First-principles data

Calculations on H vacancy in SrMgNiH4 (space group P213) (site 4a at 0.93 0.93 0.93, in equilibrium with the phases into which the crystal would decompose) with r2SCAN with HSE06 band edges (remark: further charges may be stable) yield a formation energy with Fermi level at valence band top (charge +1) of -0.41 eV, a formation energy with Fermi level at valence band top (charge 0) of 0.84 eV and a formation energy with Fermi level at valence band top (charge -1) of 2.90 eV.
Calculations on LiPtLa2Mg4 (space group Pm) with r2SCAN+rVV10 yield a density of states within about 0.4 eV of the Fermi level of 0.604 states/eV per atom.
With r2SCAN+U, we obtain for CoNiO3 (space group P-1) a distance to the next valence band of its spin of 0.12 eV.
With r2SCAN+rVV10, we obtain for AlCsP2Se3S4 (space group C2) an electrons per atom (filled shells, S 3p) of 4.6 and a band centre from the valence band top (filled shells, S 3p) of -2.42 eV.
With DFT (r2SCAN), we obtain for GaAg2BO4 (space group P42/mcm) a density of 6.24 g/cm³, an energy above competing phases of 121 meV/atom and a cohesive energy of 4.70 eV/atom.
Calculations on I-42d CdSnP2 (100) with a Fm-3m RbH (100) overlayer with r2SCAN+rVV10 yield a work of separation of 0.672 J/m², a shortest distance across of 1.42 Å and an interface dipole of -2.97 eV.
Calculations on Zn2CdS3 (space group Cc) with DFT (r2SCAN) (remark: signs depend on the cell's orientation) yield a piezoelectric stress coefficient (e31) of -0.11 C/m², a piezoelectric stress coefficient (e32) of -0.11 C/m², a piezoelectric stress coefficient (e33) of 0.25 C/m² and a piezoelectric stress coefficient (e35) of 0.01 C/m².
With DFT (r2SCAN), we obtain for the ScCrB2O6(10-14) surface (space group R-3) a surface energy of 1.08 J/m².
With DFT (r2SCAN), we obtain for VTiB2 (space group Amm2) an absorption of a small sphere in water (400 to 700 nm) of 12 μm²/μm³ and an absorption of a small sphere in water (700 to 1350 nm) of 5.0 μm²/μm³.
Calculations on a vanadium substitutional on Mg in CdMg2Te3 (space group Cc) (4a (0, 0.08, 0)) with r2SCAN+rVV10 with HSE06 band edges yield a transition level above valence band (+1/0) of 1.15 eV and a transition level below conduction band (+1/0) of 1.56 eV.
With DFT (r2SCAN), we obtain for La2Pt4Al5 (space group Fmmm) a bulk modulus of 124 GPa.
With r2SCAN+rVV10, we obtain for P63/mmc Mg(0001) on Fd-3m Ge(111) a shortest distance across of 2.69 Å and an interface dipole of -0.829 eV.
With r2SCAN+U shifted to the HSE06 gap, we obtain for Tutton salt Rb2Ni(SeO4)2·6H2O a refractive index at 589 nm (perpendicular to the bc plane) of 1.57, a refractive index at 589 nm (along b) of 1.57 and a refractive index at 589 nm (along c) of 1.58.
Calculations on AlPt2SrSi (space group P4/nmm) with DFT (r2SCAN) yield a mean Bader charge (Sr) of 1.41 e, a mean Bader charge (Pt) of -1.98 e, a mean Bader charge (Al) of 1.78 e and a mean Bader charge (Si) of 0.77 e.
Calculations on ThCu2Ca2S5 (space group C2/m) with DFT (r2SCAN) yield an electrons per atom (filled shells, Cu 3d) of 9.7, a band centre from the valence band top (filled shells, Cu 3d) of -1.98 eV, an electrons per atom (filled shells, Th 6d) of 2.4, an electrons per atom (filled shells, Th 5f) of 0.7, a band centre from the valence band top (filled shells, Th 5f) of -1.99 eV and an electrons per atom (filled shells, S 3p) of 5.0.
Calculations on Y3Si2 (space group P4/mbm) with DFT (r2SCAN) yield a volume of 23.9 Å³ per atom.